Calculated properties

crystal & symmetry & system & functional & result \\
\hline
rock-salt yttrium nitride & Fm-3m, cubic & C(N) & r2SCAN with HSE06 band edges & E_ZPL (hole capture, initial charge -1) 0.75 eV; Franck–Condon shift for hole capture at charge -1 0.38 eV; mean phonon energy of the q → q + 1 hole-capture transition with q = -1 43 meV; HR factor S, lower limit (h⁺ capture, charge state -1) 8.9; classical barrier for nonradiative hole capture in charge state -1 0.09 eV; emission peak energy for radiative hole capture in charge state -1 0.37 eV \\
cubic Cd3HgTe4 & P-43m, cubic & Te(Hg) & r2SCAN+rVV10 with HSE06 band edges & zero-phonon line for electron capture in charge state +1 0.76 eV; Franck–Condon relaxation energy on electron trapping by the +1 charge state 0.46 eV; mean phonon energy ħω for electron capture at q = +1 13 meV; lower bound on the electron–phonon coupling strength (Huang–Rhys S) for electron capture at defect charge +1 34.6; classical barrier for nonradiative electron capture in the +1 charge state 0.05 eV \\
monoclinic ZrO2 & P21/c & Ag on Zr's site & r2SCAN with HSE06 band edges & E_ZPL (hole capture, initial charge -3) 2.94 eV; Franck–Condon shift for hole capture at charge -3 0.92 eV; mean phonon energy of the q → q + 1 hole-capture transition with q = -3 57 meV; classical barrier for nonradiative hole capture in charge state -3 1.12 eV; emission peak energy for radiative hole capture in charge state -3 2.02 eV; PL FWHM (300 K, hole capture, initial charge -3) 0.60 eV \\
hexagonal zinc telluride & P6_3mc, hexagonal & O(Te), Wyckoff position 2b at (1/3, 2/3, 0.84) & r2SCAN+rVV10 with HSE06 band edges & E_ZPL (hole capture, initial charge -1) 1.81 eV; Franck–Condon shift for hole capture at charge -1 0.11 eV; mean phonon energy of the q → q + 1 hole-capture transition with q = -1 22 meV; HR factor S, lower limit (h⁺ capture, charge state -1) 5.1; classical barrier for nonradiative hole capture in charge state -1 6.30 eV; emission peak energy for radiative hole capture in charge state -1 1.70 eV \\
monoclinic Zn2Si2AsP3 & C2, monoclinic & O(As) & r2SCAN with HSE06 band edges & E_ZPL (hole capture, initial charge -1) 1.30 eV; Franck–Condon shift for hole capture at charge -1 0.69 eV; mean phonon energy of the q → q + 1 hole-capture transition with q = -1 24 meV; HR factor S, lower limit (h⁺ capture, charge state -1) 29.0; classical barrier for nonradiative hole capture in charge state -1 0.13 eV; emission peak energy for radiative hole capture in charge state -1 0.61 eV \\
4H-silicon carbide & P6_3mc, hexagonal & Mn(i) & hybrid DFT (HSE06) & zero-phonon line for electron capture in charge state +2 2.28 eV; Franck–Condon relaxation energy on electron trapping by the +2 charge state 0.33 eV; mean phonon energy ħω for electron capture at q = +2 96 meV; vertical emission energy for radiative electron capture by the +2 state 1.94 eV \\
TlLaGeSe4 & Pbca & V on Ge's site & r2SCAN+rVV10 with HSE06 band edges & zero-phonon line for electron capture in charge state +1 1.11 eV; Franck–Condon relaxation energy on electron trapping by the +1 charge state 0.31 eV; mean phonon energy ħω for electron capture at q = +1 22 meV; lower bound on the electron–phonon coupling strength (Huang–Rhys S) for electron capture at defect charge +1 14.0; classical barrier for nonradiative electron capture in the +1 charge state 0.52 eV; vertical emission energy for radiative electron capture by the +1 state 0.80 eV \\
cubic Al3GaP4 & P-43m, cubic & V(Al) & hybrid DFT (HSE06) & E_ZPL (hole capture, initial charge -2) 1.31 eV; Franck–Condon shift for hole capture at charge -2 0.25 eV; mean phonon energy of the q → q + 1 hole-capture transition with q = -2 29 meV; emission peak energy for radiative hole capture in charge state -2 1.06 eV \\